When lithium aluminate [#15] (ion: O, by: vacancy, directions: 3) is calculated with a learned potential (on structures that it relaxed and DFT didn't), the 3D percolation barrier for oxygen vacancy hopping, computed with a machine-learning force field (MLFF) is 1.89 eV.